Calculated properties

| Formula | Symmetry | Method | Remark | Result |
|---|---|---|---|---|
| InBN2 | R3, #146 | PBE+D3(BJ) | - | cell volume (hexagonal axes, 36 atoms) 447.0 Å³ |
| Y4ScMg3 | P4/mmm, #123 | r2SCAN | - | cell volume (Z = 1) 225.3 Å³ |
| CsAl(OH)4 | P4/n, #85 | PBE | - | cell volume 272.8 Å³; number of formula units Z 2 |
| Nb2VC3 | P4/mmm | PBEsol | - | cell volume (Z = 2) 124.4 Å³ |
| Sr2Au6In | Fm-3m | r2SCAN | - | cell volume 861.5 Å³; number of atoms in the cell 36 |
| TlMgZnBO3Br2 | R3, #146 | LDA+U | - | cell volume (hexagonal axes, 27 atoms) 578.3 Å³ |
| ZrAgPdAu | Pmmm | HSE06 | - | cell volume 72.13 Å³; number of formula units Z 1 |
| NaLiCu2O4 | P-1, #2 | LDA+U | doubtful: it relaxed to a cell whose proportions differ from the given one's by over 8% | cell volume 77.09 Å³; number of formula units Z 1 |
| Cd5ZnSSe5 | R3, #146 | HSE06 | - | cell volume (hexagonal axes) 984.9 Å³; number of atoms in the cell 36 |
| Sr2PtIn3Ga4 | P-4m2, #115 | HSE06 | - | cell volume 235.9 Å³; number of atoms in the cell 10 |
| CaCdZn2S4 | Amm2, #38 | r2SCAN | - | cell volume 376.3 Å³; number of atoms in the cell 16 |
| Li2BiSbF12 | P-1, #2 | PBE | doubtful | cell volume 232.6 Å³; number of formula units Z 1 |
| Zr2Al | I4/mcm, #140 | PET-MAD-S 1.6 (machine-learned potential) | - | cell volume 255.9 Å³; number of formula units Z 4 |
| Y13Hf16N30 | P-3m1, #164 | r2SCAN | - | cell volume (59 atoms) 754.6 Å³ |
| zinc-blende CuI | - | PBEsol | - | cell volume (8 atoms) 209.9 Å³ |
| Ni2MoGe3 | Pmc21 | PBEsol | - | cell volume 165.8 Å³; number of formula units Z 2 |
| Sn2Te3 | R-3m, #166 | vdW-DF3-opt2 | - | cell volume (hexagonal axes, Z = 3) 472.0 Å³ |
| Co7GeSi | P3m1 | PET-OMat-S (machine-learned potential) | - | cell volume 100.1 Å³; number of atoms in the cell 9; volume per atom 11.12 Å³ |
| Mg5S2Se3 | Imm2, #44 | SOGGA | - | cell volume 489.9 Å³; number of formula units Z 2 |
| CaTcF6 | Fm-3m, #225 | PBEsol | - | cell volume 576.1 Å³; number of formula units Z 4 |
| FeCo4Si | C2/m, #12 | MACE-MPA-0 (machine-learned potential) | - | cell volume 131.8 Å³; number of formula units Z 2 |
| Cu2Ni4(TeO6)(TeO3)2 | P-1, #2 | r2SCAN+U | - | cell volume (Z = 1) 264.6 Å³ |
| NdNi2Si2 | I4/mmm, #139 | PET-OMat-S (machine-learned potential) | - | cell volume (Z = 2) 157.6 Å³ |
| Y2Pd3PtAl4 | P-4m2, #115 | r2SCAN | - | cell volume 183.6 Å³; number of formula units Z 1 |
| MgHg6Te7 | R3m, #160 | PBEsol | - | cell volume (hexagonal axes, Z = 3) 1447 Å³ |
| PbSn2As3 | C2/m, #12 | r2SCAN+rVV10 | - | cell volume 685.0 Å³; number of formula units Z 4; volume per atom 28.54 Å³ |
| HfPt2Se2S3Te | Cm | optB88-vdW | - | cell volume (Z = 2) 418.0 Å³; volume per atom 23.22 Å³ |
| Co3IrSb4Te4 | R3, #146 | HSE06 | - | cell volume (hexagonal axes, 36 atoms) 740.3 Å³ |
| rock-salt LiH | - | PBEsol | - | cell volume 63.07 Å³; number of atoms in the cell 8 |
| NaZnSeH | R-3m | r2SCAN | - | cell volume (hexagonal axes) 437.5 Å³; number of atoms in the cell 24 |
| Fe3CoPt2 | P3m1, #156 | PBEsol | - | cell volume 76.84 Å³; number of formula units Z 1 |
| ordered Ge2.5Si0.5C | P3m1, #156 | PBEsol | - | cell volume (8 atoms) 134.0 Å³ |